Crystal; Symmetry; Method; Result
MgHgSeTe; No. 156; PBEsol; "unit cell volume 123.6 Å³; number of formula units Z 1; volume per atom 30.89 Å³"
Am2AsP; No. 123; rVV10; "unit cell volume 101.9 Å³; number of formula units Z 1"
anatase HfO2; I41/amd; PBE; "unit cell volume 172.4 Å³; number of atoms in the cell 12"
Sn3As4; No. 215; PBEsol; unit cell volume (7 atoms) 189.2 Å³
CuAlF6; No. 155; PBE; "unit cell volume (hexagonal axes) 570.7 Å³; number of formula units Z 6; volume per atom 11.89 Å³"
YIn4; No. 11; MACE-MPA-0 (machine-learned potential); "unit cell volume 256.0 Å³; number of atoms in the cell 10"
Rb2TlPuO6; No. 139; r2SCAN; "unit cell volume 331.0 Å³; number of formula units Z 2"
MnCo5Ga2; No. 139; r2SCAN; "unit cell volume 185.8 Å³; number of atoms in the cell 16; volume per atom 11.61 Å³"
Pb5S4Te; No. 166; HSE06; "unit cell volume (hexagonal axes) 840.5 Å³; number of formula units Z 3; volume per atom 28.02 Å³"
KGdCu2F8; No. 97; r2SCAN; "unit cell volume (24 atoms) 332.9 Å³; volume per atom 13.87 Å³"
ScAlAs2; No. 115; PBE; unit cell volume (Z = 1) 104.7 Å³
barium zincate; No. 152; rigid-ion Morse (force field); "unit cell volume 204.9 Å³; number of formula units Z 3"
Cs4CrSeS3; No. 8; PBEsol; "unit cell volume (18 atoms) 651.5 Å³; volume per atom 36.20 Å³"
InGa3Sb4; P-43m; PBEsol; "unit cell volume 239.8 Å³; number of atoms in the cell 8; volume per atom 29.98 Å³"
Li2AgBr2Cl; No. 36; r2SCAN+rVV10; "unit cell volume (24 atoms) 589.7 Å³; volume per atom 24.57 Å³"
KAgZn3S3O; No. 8; r2SCAN; unit cell volume (18 atoms) 355.1 Å³